[r2SCAN+rVV10] Ba₂In₂SnBi₄ (C2/m): elastic modulus c44 = 12.7 GPa, elastic modulus c55 = 18.0 GPa, elastic modulus c66 = 17.0 GPa, elastic modulus c15 = 4.2 GPa, elastic modulus c25 = -8.7 GPa, elastic modulus c35 = -2.0 GPa
[r²SCAN] Sc(HPO₄)(H₂PO₄)·H₂O (P2₁/c): elastic modulus c11 = 93.0 GPa, elastic modulus c12 = 8.8 GPa, elastic modulus c13 = 24.4 GPa, elastic modulus c22 = 32.6 GPa, elastic modulus c23 = 16.3 GPa, elastic modulus c33 = 63.5 GPa
[r²SCAN] Li2CuSb (F-43m): elastic modulus c11 = 81.9 GPa, elastic modulus c12 = 45.0 GPa, elastic modulus c44 = 65.2 GPa
[r2SCAN+rVV10] Y₆Sn₂SbTe₃ (C2/m): elastic modulus c11 = 139 GPa, elastic modulus c12 = 20.3 GPa, elastic modulus c13 = 23.2 GPa, elastic modulus c22 = 109 GPa, elastic modulus c23 = 55.6 GPa, elastic modulus c33 = 105 GPa
[r²SCAN] La₆C₂NSe₃ (C2/m): elastic modulus c46 = 12.6 GPa
[r2SCAN+rVV10] rock salt CeAs: elastic modulus c11 = 168 GPa, elastic modulus c12 = 11.0 GPa, elastic modulus c44 = 33.4 GPa
[r²SCAN] La2FeGe4 (Amm2): elastic modulus c44 = 47.6 GPa, elastic modulus c55 = 55.5 GPa, elastic modulus c66 = 45.9 GPa
[r²SCAN] CaSn₅ (P6/mmm): elastic modulus c11 = 67.9 GPa, elastic modulus c12 = 61.6 GPa, elastic modulus c13 = 20.0 GPa, elastic modulus c33 = 95.8 GPa, elastic modulus c44 = 13.3 GPa